DFT results

1. Cu2CdI4 (I-42m, no. 121): r²SCAN (remark: without LO-TO splitting) ω_max(Γ) 143 cm^-1
2. Sc3Ir2Sn3 (P-62m): PBEsol (remark: without LO-TO splitting) ω_max(Γ) 255 cm^-1
3. Tl2SmCl5(101) surface (Pnma, no. 62): r2SCAN+rVV10 surface energy per unit area 0.27 J/m²
4. C18H16O3 (P-1): r2SCAN+rVV10 minimum H–O interatomic distance 0.98 Å, minimum C–H interatomic distance 1.08 Å, minimum C–O interatomic distance 1.22 Å, first-neighbor distance r(C–C) 1.35 Å
5. WMo5N3 (P3m1, no. 156), +3% biaxial strain in (0001), no Poisson relaxation: r²SCAN calculated energy band gap 0.00 eV
6. NbMoN (P4/nmm, no. 129): SevenNet-l3i5 (machine-learned potential) compression modulus 272 GPa
7. NiBe3 (Pmma, no. 51): r²SCAN formation energy -0.29 eV atom⁻¹
8. YHfTiIr2 (I-4m2, no. 119): r²SCAN interband imaginary permittivity ε″ at 0.5 eV 64, interband imaginary permittivity ε″ at 0.75 eV 31, interband imaginary permittivity ε″ at 1 eV 20, interband imaginary permittivity ε″ at 1.25 eV 22, interband imaginary permittivity ε″ at 1.5 eV 23, interband imaginary permittivity ε″ at 2 eV 17
9. ordered Cd0.75Zn0.25Te (I-42m, no. 121): HSE06 + SOC undoped Seebeck coefficient α at 900 K (scattering rate ∝ DOS) -797 uV/K
10. Sc2Nb2O7 (C2/m, no. 12): LDA density of states N(E) averaged over approximately EF ± 0.4 eV 0.279 states/eV per atom
11. ZrNb2O7 (Pnna, no. 52): r2SCAN+rVV10 formation energy -3.15 eV atom⁻¹
12. RbK2AlSb2 (Ibam, no. 72): r2SCAN+rVV10 calculated energy band gap 1.03 eV
13. Sc8N5 (R-3m): r²SCAN interstitial electron count per f.u. 2.00
14. Hf5Co6Zn (Immm, no. 71): r²SCAN avg. Bader charge (Hf) 1.42 e, avg. Bader charge (Co) -1.17 e, avg. Bader charge (Zn) -0.05 e
15. ZrMo2(110) on Ba2ZnBi2(011): r2SCAN+rVV10 closest atomic contact across the interface 2.66 Å, potential step due to the interface dipole 0.76 eV
16. Rh2Al (Pnma): r²SCAN number of 4d electrons per rhodium atom in filled states 8.3, occupied Rh 4d band centre relative to EF -2.65 eV, number of 3p electrons per aluminum atom in filled states 2.0, occupied Al 3p band centre relative to EF -3.83 eV
17. Na6Br5Cl (C2/m): r2SCAN + SOC spin-orbit-induced spin splitting in the valence band 0.00 meV, valence-band linear Rashba/Dresselhaus spin-splitting coefficient 0.00 eV Å, spin-splitting energy ΔE (CB) 0.00 meV, spin-splitting strength α in the conduction band 0.00 eV Å
18. OsGa3 (P42/mnm, no. 136), substitutional Sn impurity at the Ga site, Wyckoff site 8j, x = 0.35, y = 0.35, z = 0.27, optimal growth conditions for forming the defect: r2SCAN with HSE06 band edges (remark: further charges may be stable) energy of formation for net charge +1 with the electron chemical potential at the VBM -0.28 eV, energy of formation for net charge 0 with the electron chemical potential at the VBM 0.77 eV, energy of formation for net charge -1 with the electron chemical potential at the VBM 1.62 eV
19. Cu2SiS3 (Imm2, no. 44), temperature: 300: r²SCAN largest principal value of the r2SCAN BTE lattice thermal conductivity tensor at 300 K 7.19 W/m-K, κL (avg., isotopically pure, 300 K, r2SCAN-BTE) 6.42 W/m-K, r2SCAN BTE 4ph share of heat-carrying phonon scattering at T = 300 K 14.6 %, phonon MFP at 50% of cumulative κL at 300 K from the Boltzmann transport equation with r2SCAN 143.0 nm, r2SCAN phonon thermal conductivity in the a direction at 300 K from Boltzmann transport theory 5.83 W/m-K, κph(300 K) parallel to b from the Peierls–Boltzmann equation at the r²SCAN level 7.19 W/m-K [measured: Cu2SiS3 (high-temperature modification): thermal conductivity 2.3 W/(m K) (sample with excess chalcogen)]
20. Si(110) with a MoSi2 overlayer: r²SCAN interfacial energy 1.75 J/m²
21. CuCrTiO4 (P2/m): r2SCAN+U mass per unit volume 4.33 g/cc, E_compound − E_competing phases 112 meV/atom
22. Pd5Cu2Au4 (C2/m): r²SCAN bare plasma frequency ωpl 4.44 eV, square root of the mean-square Fermi velocity 4.87 ×10⁵ m/s, ρλ 14.6 ×10⁻¹⁶ Ω m², smallest intraband plasma frequency 4.14 eV, highest plasma frequency ωp in any direction 4.92 eV, best-axis ρλ 12.0 ×10⁻¹⁶ Ω m²
23. LaAgGa3 (I4mm, no. 107): r²SCAN formation energy -0.54 eV atom⁻¹
24. CuZnRuO4 (Imma, no. 74): r2SCAN+U absolute value of the nuclear quadrupole coupling constant of zinc 4.77 MHz, frequency of the uppermost Zn NQR line 1.41 MHz, ruthenium electric field gradient (Vzz) 13.2 ×10²¹ V/m², asymmetry parameter of the electric field gradient at Ru 0.66, absolute value of the nuclear quadrupole coupling constant of ruthenium 146 MHz, frequency of the uppermost Ru NQR line 40.9 MHz
25. Ba2Ir3O8 (C2/m): Meep, on r2SCAN with the gap of HSE06 248 nm extinction ratio as a wire-grid polarizer 13.3 dB, wire-grid transmittance T at λ = 248 nm 61 %
26. film of crystalline HfZrN2 on a-Al2O3, with 2 interfacial O atoms per nm²: r2SCAN with HSE06 band edges (remark: a learned potential made the glass; doubtful) p-type SBH 4.506 eV
27. Zr5TaRu6 (Immm, no. 71): r²SCAN compression modulus 203 GPa
28. Fr2PdH4 (P42/mnm, no. 136): r2SCAN+rVV10 shifted to the HSE06 gap refractive index in the long-wavelength limit 1.79, high-frequency relative permittivity 3.22, n(589 nm) 1.85, optical birefringence (λ → ∞) 0.017, optical anisotropy Δn (589 nm) 0.015, constringence 21
29. Pb2(BO3)Br (P321, no. 150), O interstitial, growth conditions giving the lowest defect formation energy: r2SCAN with HSE06 band edges (remark: further charges may be stable) energy of formation for net charge 0 with the electron chemical potential at the VBM 2.63 eV, energy of formation for net charge -1 with the electron chemical potential at the VBM 3.85 eV, energy of formation for net charge -2 with the electron chemical potential at the VBM 5.23 eV
30. Ga2AlAs3 (Cmc21, no. 36), Cmc21 configuration, 56% heteroatomic pairs: r²SCAN energy measured from that of the Cmc21 ordering with an unlike-pair fraction of 33% 1.299 meV/atom
31. ordered Mg0.5Cd0.5Te(11-20) surface (R3m, no. 160), 9.2 Å thick film: mBEEF surface electron affinity χ 3.61 eV
32. MnFeGe (Pmmn): LDA density of states N(E) averaged over approximately EF ± 0.2 eV 0.691 states/eV per atom, degree of spin polarisation around EF -39.64 %, maximum site-projected spin moment 2.710 Bohr magnetons